Simulation summary

[r²SCAN] tetragonal Cu2AlBS4 (I-4): volume of the conventional unit cell (16 atoms) = 258.4 Å³
[HSE03] tetragonal Ti3RhZn2 (P4mm): cell volume (Z = 1) = 91.80 Å³
[DFT-LDA] tetragonal Ge5Si (I-4m2): unit cell volume (Z = 2) = 262.1 Å³
[HSE06+D3(BJ)] triclinic GaBr2Cl (P1): volume of the conventional unit cell = 203.7 Å³, number of formula units Z = 2, volume per atom = 25.46 Å³
[DFT-LDA] tetragonal SrS2 (I4/mcm): unit-cell volume (12 atoms) = 268.5 Å³
[GGA-PBEsol] RbCeS2 (R-3m): cell volume (hexagonal axes, Z = 3) = 341.5 Å³
[MACE-MPA-0 (machine-learned potential)] orthorhombic RuCo3PtSi10 (Imm2): volume of the conventional unit cell = 421.0 Å³, number of atoms in the cell = 30
[PET-MAD-S 1.6 (machine-learned potential)] ZrO2 (Pbcn): unit cell volume = 149.6 Å³, number of atoms in the cell = 12, volume per atom = 12.47 Å³
[r²SCAN+rVV10] monoclinic TiOBr2 (C2): cell volume V = 520.6 Å³, number of atoms in the cell = 24, volume per atom = 21.69 Å³
[r²SCAN+U] RbMoF4 (P21/c): cell volume V = 198.8 Å³, number of atoms in the cell = 12
[rev-vdW-DF2] rhombohedral Sb10Te3 (R-3m): unit-cell volume (hexagonal axes, 39 atoms) = 1236 Å³
[r²SCAN] rhombohedral Al13C2 (R-3m): conventional cell volume (hexagonal axes, Z = 3) = 929.7 Å³, volume per atom = 20.66 Å³
[r²SCAN] VCoNi2 (P4/mmm): volume of the unit cell (4 atoms) = 42.94 Å³
[GGA-PBEsol] monoclinic Mg2Ir2Ga3 (C2/m): unit cell volume = 235.9 Å³, number of formula units Z = 2, volume per atom = 16.85 Å³
[GGA-PBEsol] tetragonal Ba2BeN2 (I4/mmm): unit-cell volume = 199.8 Å³, number of formula units Z = 2
[r²SCAN] tetragonal HfFe4Al8 (I4/mmm): conventional cell volume = 361.9 Å³, number of atoms in the cell = 26, volume per atom = 13.92 Å³
[GGA-PBE] vacancy-ordered double perovskite Cs2SnCl6: volume of the unit cell (Z = 4) = 1242 Å³
[GGA-PBE] trigonal ordered Cd0.25Zn0.75Se (P3m1): cell volume V (8 atoms) = 200.7 Å³
[r²SCAN] hexagonal ordered W0.5Mo0.5Te2 (P-6m2): unit cell volume = 162.1 Å³, number of atoms in the cell = 6, volume per atom = 27.01 Å³
[r²SCAN+D3(BJ)] orthorhombic CaV2O5 (Cmcm): conventional cell volume = 455.2 Å³, number of formula units Z = 4
[r²SCAN] monoclinic Rb2AuAgTe2 (C2/m): cell volume = 494.7 Å³, number of atoms in the cell = 12, volume per atom = 41.22 Å³
[r²SCAN] tetragonal MnCu3 (P4/mmm): cell volume = 48.80 Å³, number of atoms in the cell = 4
[DFT-LDA] trigonal Ti3WAl2 (P-3m1): unit cell volume = 91.28 Å³, number of atoms in the cell = 6, volume per atom = 15.21 Å³
[r²SCAN] Ca6N3IBr2 (P-3m1): unit cell volume = 253.8 Å³, number of atoms in the cell = 12
[r²SCAN] K3Ta(O2)4 (I-42m): unit cell volume = 360.0 Å³, number of formula units Z = 2, volume per atom = 15.00 Å³
[PET-OMat-S (machine-learned potential)] tetragonal Sc4Bi3SbSe4 (I4mm): unit cell volume (Z = 2) = 611.6 Å³
[rVV10] trigonal TiWS2Se2 (P-3m1): cell volume (Z = 1) = 121.3 Å³
[GGA-PBEsol] orthorhombic Zr3Ru3Ir3Al2In (Imm2): cell volume V (Z = 2) = 376.9 Å³
[rVV10] monoclinic SbScSe2Te (Cm): cell volume = 575.0 Å³, number of formula units Z = 4
[r²SCAN] Rb2SeCl6 (Fm-3m): unit cell volume (Z = 4) = 1023 Å³
[SevenNet-0 (machine-learned potential)] Pb2HfTiO6 (Pmm2): conventional cell volume (10 atoms) = 139.7 Å³, volume per atom = 13.97 Å³
[r²SCAN] orthorhombic Fe5NiB2 (Amm2): unit-cell volume (Z = 2) = 158.9 Å³, volume per atom = 9.930 Å³